We ran r2SCAN+rVV10 on Ba2CuO2Br in R-3m and found that its zz component of the Br electric-field-gradient tensor in its principal axis system is 2.05 ×10²¹ V/m², its electric field gradient asymmetry η at the bromine nucleus is 0.00, its magnitude of the Br quadrupole coupling constant is 15.3 MHz and its highest zero-field quadrupole resonance frequency of the Br nuclei is 7.66 MHz.
We ran r²SCAN on Ga4Al2Bi in C2/m and found that its zz component of the Ga electric-field-gradient tensor in its principal axis system is 5.17 ×10²¹ V/m², its electric field gradient asymmetry η at the gallium nucleus is 0.56, its magnitude of the Ga quadrupole coupling constant is 21.4 MHz, its highest zero-field quadrupole resonance frequency of the Ga nuclei is 11.2 MHz, its zz component of the Al electric-field-gradient tensor in its principal axis system is -2.02 ×10²¹ V/m² and its electric field gradient asymmetry η at the aluminum nucleus is 0.31.